First-principles data

r2SCAN meta-GGA run on La2MgIr4Sn3 in P-4m2, no. 115 finished: shear modulus of elasticity = 28.1 GPa, E-modulus = 78.7 GPa, Poisson's ratio ν = 0.40, theoretical density = 11 g cm⁻³, bulk modulus = 128 GPa
r²SCAN with HSE06 band edges run on topaz-type Al2GeO4F2, Al vacancy (VAl) finished: zero-phonon energy for electron capture at a centre of charge -2 = 2.53 eV, relaxation energy for electron capture in charge state -2 = 1.29 eV, mean phonon energy Eph for capture of an electron by the -2 charge state = 74 meV, lower bound to the Huang-Rhys S factor for electron capture at a centre in charge state -2 = 17.3, classical barrier for nonradiative electron capture in the -2 charge state = 0.30 eV, Eem (radiative e⁻ capture, initial charge -2) = 1.25 eV
DFT (PBEsol) run on Sc8Ru6CoRh in Cmmm, no. 65, +3% [010] uniaxial strain finished: atomic volume = 16.0 A^3/atom
HISS+SOC run on MgSn2O3 in Pmm2, no. 25, freestanding sheet, number of layers: 2 finished: theoretical direct band gap = 2.431 eV
r2SCAN meta-GGA run on Sr2Pt6BAs in I4mm, no. 107 finished: unsigned quadrupole coupling constant (QCC) of B = 0.826 MHz, highest pure quadrupole resonance frequency of boron = 0.413 MHz, Vzz at the As nucleus = -4.22 ×10²¹ V/m², EFG asymmetry parameter η at the As site = 0.00, unsigned quadrupole coupling constant (QCC) of As = 31.7 MHz, highest pure quadrupole resonance frequency of arsenic = 15.9 MHz
r2SCAN meta-GGA run on Pd6CuAl5 in Immm, no. 71 finished: atomic volume = 14.0 A^3/atom
HSE06 hybrid DFT run on m-hafnium oxide, Ca–Al defect pair (CaHf–AlHf) finished: metastable transition level ε(-2/-3) measured from the VBM = 1.80 eV, metastable transition level ε(-2/-3) measured down from the CBM = 3.89 eV
r2SCAN meta-GGA run on TiGe2O6 in C2/c, at 300 K finished: lattice thermal conductivity along the a axis = 2.6 W m-1 K-1, LTC along the b-axis = 2.7 W m-1 K-1, lattice thermal conductivity along the c axis = 4.8 W m-1 K-1